We ran r2SCAN+U+rVV10 on MnTlK2I6 (space group #1) and found that its D(EF) with spin-orbit interaction is 0.21 per eV per atom. We ran r2SCAN+rVV10 on IrBr3Cl (space group #9) and found that its D(EF) with spin-orbit interaction is 0.46 per eV per atom. We ran r2SCAN on Ir2Rh4Sc2C (space group #139) and found that its D(EF) with spin-orbit interaction is 0.49 per eV per atom and its E_coh (SOC) is 6.17 eV per atom. When KTl (space group P63/mmc) is calculated with r2SCAN, the D(EF) with spin-orbit interaction is 0.07 per eV per atom. We ran r2SCAN on AuAgZr (space group #187) and found that its D(EF) with spin-orbit interaction is 0.65 per eV per atom. We ran r2SCAN on SrAu6Ga4 (space group P-6m2) and found that its D(EF) with spin-orbit interaction is 0.30 per eV per atom. We ran r2SCAN on Ga17PtCr4 (space group #216) and found that its D(EF) with spin-orbit interaction is 0.36 per eV per atom. When TlAg2MnBr6 (space group R3) is calculated with r2SCAN+U+rVV10, the D(EF) with spin-orbit interaction is 0.50 per eV per atom. We ran r2SCAN+rVV10 on BiY6Sb2Se3 (space group #12) and found that its D(EF) with spin-orbit interaction is 0.39 per eV per atom. When Pa3Rb4Si4O17 (space group #12) is calculated with r2SCAN, the D(EF) with spin-orbit interaction is 0.37 per eV per atom. We ran r2SCAN+rVV10 on Sc2La2Sb2P (space group #139) and found that its D(EF) with spin-orbit interaction is 0.80 per eV per atom. We ran r2SCAN on Hf4Ru5In (space group P4/mmm) and found that its D(EF) with spin-orbit interaction is 0.21 per eV per atom. When ZnPdIrCa2 (space group #44) is calculated with r2SCAN, the D(EF) with spin-orbit interaction is 0.35 per eV per atom. When IrNiY2 (space group #38) is calculated with r2SCAN, the D(EF) with spin-orbit interaction is 0.61 per eV per atom and the E_coh (SOC) is 5.41 eV per atom. We ran r2SCAN on Al4Ir5W (space group #123) and found that its D(EF) with spin-orbit interaction is 0.20 per eV per atom and its E_coh (SOC) is 6.23 eV per atom. We ran r2SCAN on HfFeNi4 (space group F-43m) and found that its D(EF) with spin-orbit interaction is 0.44 per eV per atom and its E_coh (SOC) is 5.10 eV per atom. When InRhPt2 (space group #139) is calculated with r2SCAN, the D(EF) with spin-orbit interaction is 0.76 per eV per atom. We ran r2SCAN on Cu4PtY5 (space group #123) and found that its D(EF) with spin-orbit interaction is 0.60 per eV per atom and its E_coh (SOC) is 4.54 eV per atom. We ran r2SCAN on Ni6MoTa (space group #25) and found that its D(EF) with spin-orbit interaction is 0.65 per eV per atom. When In3AgPt2Y3 (space group #189) is calculated with r2SCAN, the D(EF) with spin-orbit interaction is 0.41 per eV per atom. We ran r2SCAN on Tl5Th3 (space group #63) and found that its D(EF) with spin-orbit interaction is 0.54 per eV per atom. We ran r2SCAN on AuAgPd2 (space group #74) and found that its D(EF) with spin-orbit interaction is 0.50 per eV per atom. When Zn3PtCa3 (space group #12) is calculated with r2SCAN, the D(EF) with spin-orbit interaction is 0.56 per eV per atom and the E_coh (SOC) is 2.76 eV per atom. We ran r2SCAN on Sn4Zn (space group #139) and found that its D(EF) with spin-orbit interaction is 0.45 per eV per atom.